Simulation summary

delafossite AgAlO₂ (space group R3̄m, no. 166) by SevenNet-l3i5 (machine-learned potential) => volume of the conventional unit cell (hexagonal axes) 136.9 Å³, number of formula units Z 3
tetragonal La₅Bi₂Th₃SbO₈Te (space group P4mm, no. 99) by DFT-HSE06 => volume of the conventional unit cell 437.6 Å³, number of atoms in the cell 20, volume per atom 21.88 Å³
monoclinic ZnGa₂Se₄ (space group C2, no. 5) by r2SCAN+rVV10 => volume of the conventional unit cell 664.2 Å³, number of atoms in the cell 28
monoclinic Al₆PAs₅ (space group Pm, no. 6) by GFN1-xTB (tight binding) => volume of the conventional unit cell 259.0 Å³, number of atoms in the cell 12
tetragonal BaMgPt (space group P4/nmm, no. 129) by DFT-r2SCAN => volume of the conventional unit cell (Z = 2) 163.0 Å³
tetragonal Zr₂TiCu₃ (space group P4/mmm, no. 123) by DFT-r2SCAN => volume of the conventional unit cell (6 atoms) 98.06 Å³, volume per atom 16.34 Å³
rhombohedral Bi₂Te₃ (space group R3̄m, no. 166) by PBE+D3(BJ) => volume of the conventional unit cell (hexagonal axes, 15 atoms) 503.5 Å³
orthorhombic Lu₃B₂N₃ (space group Cmmm, no. 65) by DFT-r2SCAN => volume of the conventional unit cell 184.5 Å³, number of atoms in the cell 16
monoclinic Al₂NP (space group Cm, no. 8) by PET-OMat-S (machine-learned potential) => volume of the conventional unit cell (Z = 6) 360.5 Å³
tetragonal MgRuNi₂C (space group P4/mmm, no. 123) by DFT-r2SCAN => volume of the conventional unit cell (5 atoms) 57.63 Å³
orthorhombic Fe₁₄CoGa (space group Cmmm, no. 65) by DFT-r2SCAN => volume of the conventional unit cell (Z = 2) 377.0 Å³, volume per atom 11.78 Å³
wolframite-type ZnWO₄ by BLYP => volume of the conventional unit cell (12 atoms) 141.8 Å³
monoclinic Co₆Ni₂Si₃Ge (space group Pm, no. 6) by DFT-PBEsol => volume of the conventional unit cell 126.8 Å³, number of formula units Z 1, volume per atom 10.57 Å³
zinc-blende BeTe by DFT-PBEsol => volume of the conventional unit cell (Z = 4) 176.1 Å³
tetragonal Zn₃PF₃ (space group I4mm, no. 107) by r2SCAN+rVV10 => volume of the conventional unit cell (14 atoms) 211.0 Å³, volume per atom 15.07 Å³
Na3Mg2Hf2O6N (space group C2/m) by DFT-r2SCAN => volume of the conventional unit cell (Z = 2) 316.1 Å³